- IrNaRb2Cl6 in #164: DFT (r2SCAN) volume of the conventional unit cell 284.9 Å³, number of formula units Z 1
- NbTaAsSb in #7: r²SCAN+SOC volume of the conventional unit cell (8 atoms) 155.1 Å³
- RbPuTiBr6 in Cc: r²SCAN+U+rVV10 cell volume V (36 atoms) 1313 Å³, volume per atom 36.46 Å³
- orthorhombic VLiPO5: DFT (r2SCAN) volume of the conventional unit cell 332.8 Å³, number of formula units Z 4, volume per atom 10.40 Å³
- CrAuTe2 in #164: DFT (PBE) unit-cell volume 95.46 Å³, number of formula units Z 1, volume per atom 23.87 Å³
- PuPa2Ca3N6 in #12: DFT (r2SCAN) unit cell volume 371.5 Å³, number of atoms in the cell 24
- Ga2Au5Ge2 in #12: DFT (r2SCAN) volume of the conventional unit cell (18 atoms) 354.4 Å³
- NaBeAsO4 in I-4: r²SCANh cell volume V 167.4 Å³, number of atoms in the cell 14
- HfW2O8 in P-3m1: rVV10 (remark: doubtful: it relaxed to a cell whose proportions differ from the given one's by over 8%) unit cell volume 176.6 Å³, number of atoms in the cell 11
- ScBiS3 in #70: r²SCAN+rVV10 cell volume (Z = 16) 2010 Å³
- Ni3Si2 in #166: DFT (r2SCAN) conventional cell volume (hexagonal axes, 30 atoms) 359.4 Å³, volume per atom 11.98 Å³
- Ag4Pd2Ba3Ge6 in #139: DFT (r2SCAN) unit cell volume (30 atoms) 672.3 Å³
- CrB-type ScSi: DFT (PBE) unit-cell volume (Z = 4) 144.7 Å³, volume per atom 18.09 Å³
- FeZr3 in #63: SevenNet-0 (machine-learned potential) conventional cell volume (16 atoms) 320.8 Å³, volume per atom 20.05 Å³
- ZnSnP2 in R-3m: r²SCAN+rVV10 volume of the conventional unit cell (hexagonal axes) 547.4 Å³, number of formula units Z 6, volume per atom 22.81 Å³
- ReSc2B6 in #55: DFT (r2SCAN) unit cell volume (36 atoms) 348.8 Å³
- CuBaO2 in #63: r²SCAN+U cell volume 263.8 Å³, number of atoms in the cell 16
- ZrHgF6 in #163: DFT (r2SCAN) volume of the unit cell (Z = 2) 258.7 Å³
- RhCu5 in Cmmm: DFT (PBEsol) volume of the conventional unit cell 141.1 Å³, number of formula units Z 2
- HfZnO3 in #148: OFR2 unit cell volume (hexagonal axes, Z = 6) 342.1 Å³
- GeSn2C2 in #160: DFT (PBEsol) volume of the unit cell (hexagonal axes, Z = 6) 509.3 Å³
- VTiCN in I41md: mBEEF unit-cell volume 147.8 Å³, number of atoms in the cell 16, volume per atom 9.237 Å³
- W2NbTaBC in #1: hybrid DFT (HSE06) volume of the conventional unit cell (12 atoms) 159.5 Å³
- SrAs2Se2S2 in #1: PET-OMAD-S (machine-learned potential) unit cell volume 186.4 Å³, number of atoms in the cell 7
- ZrScF6 in #225: MS0 conventional cell volume (Z = 4) 565.1 Å³
- Zn3S2Se in #9: DFT (LDA) unit cell volume (24 atoms) 470.9 Å³, volume per atom 19.62 Å³
- BaKI3 in #161: r²SCAN+rVV10 conventional cell volume (hexagonal axes) 1525 Å³, number of atoms in the cell 30, volume per atom 50.83 Å³
- IrKS2 in #156: hybrid DFT (HSE06) cell volume V 86.87 Å³, number of atoms in the cell 4
- Cd3AgSc4 in #123: DFT (r2SCAN) volume of the unit cell 170.8 Å³, number of formula units Z 1, volume per atom 21.35 Å³
- Cu5Ni5Sr2 in #47: DFT (r2SCAN) conventional cell volume 176.6 Å³, number of formula units Z 1, volume per atom 14.72 Å³
- TaLi7O6 in #146: PET-MAD-S 1.6+D3(BJ) (machine-learned potential) unit cell volume (hexagonal axes) 376.7 Å³, number of atoms in the cell 42, volume per atom 8.969 Å³
- Ca4TeSe3 in #166: r²SCAN+rVV10 unit cell volume (hexagonal axes) 653.8 Å³, number of atoms in the cell 24, volume per atom 27.24 Å³